r²SCAN+U predicts that Cs2Cu3FeF12 [C2/m] has a Fe local moment of 4.02 μB.
r²SCAN+rVV10 gives CrVS4 [P-6m2] a V local moment of 0.90 μB.
r2SCAN predicts that intermetallic CrCoNiRh [Pmmm] has a Cr local moment of 2.77 μB, a Co local moment of -1.92 μB, a Ni local moment of -0.46 μB and a Rh local moment of -0.48 μB.
r2SCAN gives V2CrGa [Ama2] a Cr local moment of 2.44 μB.
r²SCAN+rVV10 gives CsCeSiS$_{4}$ [Pnma] a Ce local moment of 0.99 μB.
r²SCAN+rVV10 gives cesium protactinium selenide (Cs$_{4}$PaSe$_{4}$) [I$\bar{4}$2m] a Pa local moment of 0.79 μB.
r²SCAN+rVV10 gives Ag2MnGaSe4 [I-4] a Mn local moment of 4.02 μB and a Se local moment of -0.06 μB.
r2SCAN gives lanthanum gallium antimonide (La$_{10}$Ga$_{3}$Sb$_{3}$) [P$\bar{6}$2m] a Ga local moment of -0.06 μB and a Sb local moment of -0.03 μB.
r2SCAN predicts that PdPt4Ag [P4/mmm] has a Pd local moment of 0.20 μB.
r2SCAN gives intermetallic ScAgGa [P6$_{3}$/mmc] a Sc local moment of 0.10 μB.
r2SCAN predicts that intermetallic Fe$_{2}$NiAu [P4/mmm] has a Fe local moment of 3.09 μB, a Ni local moment of 0.83 μB and an Au local moment of 0.14 μB.
r2SCAN predicts that silver palladium fluoride (Ag$_{4}$PdF$_{7}$) [P1] has a Pd local moment of 1.29 μB.
r2SCAN predicts that Nb12AuGa3 [Pmmm] has an Au local moment of 0.03 μB.
r²SCAN+rVV10 predicts that thallium copper osmium chloride (TlCuOsCl$_{6}$) [C2] has a Cu local moment of 0.38 μB and an Os local moment of 0.85 μB.
r²SCAN+rVV10 gives Rb4Ce3VS8 [R-3m] a Ce local moment of 0.76 μB and a V local moment of 2.44 μB.
r²SCAN+U+rVV10 gives thallium cobalt chloride (Tl$_{3}$CoCl$_{6}$) [Cmc2$_{1}$] a Co local moment of 2.60 μB.
r2SCAN gives CaPu$_{2}$B$_{10}$O$_{19}$ [C2] a Pu local moment of 4.33 μB.
r2SCAN gives PuPt3 [Pm-3m] a Pu local moment of 4.34 μB and a Pt local moment of -0.07 μB.
r2SCAN predicts that intermetallic Hf$_{2}$CrMn$_{3}$ [R$\bar{3}$m] has a Hf local moment of -0.48 μB, a Cr local moment of -2.59 μB and a Mn local moment of 2.68 μB.
r2SCAN gives intermetallic YHf$_{2}$Ni$_{9}$ [R$\bar{3}$m] a Hf local moment of -0.03 μB.
r2SCAN gives chromium iridium aluminum boride (Cr$_{2}$IrAl$_{2}$B$_{2}$) [Cmmm] a Cr local moment of 0.42 μB.
r2SCAN predicts that intermetallic Fe$_{2}$MnAl [F$\bar{4}$3m] has a Mn local moment of 3.31 μB and an Al local moment of -0.12 μB.
r2SCAN gives intermetallic Sr$_{5}$Mg$_{4}$In$_{4}$ [I4/m] an In local moment of 0.05 μB.
r2SCAN predicts that V3Cr2Fe [P4/mmm] has a Cr local moment of 1.67 μB and a Fe local moment of 2.21 μB.
r2SCAN gives tantalum iron germanide (Ta$_{4}$Fe$_{7}$Ge$_{6}$) [Im$\bar{3}$m] a Ge local moment of 0.00 μB.
r2SCAN gives intermetallic MoMnIr$_{2}$ [P4/mmm] a Mo local moment of -0.90 μB, a Mn local moment of 2.95 μB and an Ir local moment of -0.21 μB.
r2SCAN gives intermetallic Fe$_{2}$Ni$_{9}$Ag [P4/mmm] a Fe local moment of 3.15 μB.
r²SCAN+U predicts that barium nickel plutonium oxide (BaNiPuO$_{6}$) [P2$_{1}$/c] has a Ni local moment of 0.98 μB.
r²SCAN+U gives Pb2InNpBr8 [P2/m] a Np local moment of 3.78 μB.
r²SCAN+U gives lithium scandium plutonium chloride (LiScPuCl$_{6}$) [P$\bar{3}$1c] a Sc local moment of 0.14 μB and a Pu local moment of 5.40 μB.
r²SCAN+U predicts that Ca2CoNpO6 [P21/c] has a Co local moment of 2.58 μB and a Np local moment of 1.12 μB.
r2SCAN predicts that K2PaNpO6 [Fm-3m] has a Np local moment of 1.83 μB and an O local moment of -0.03 μB.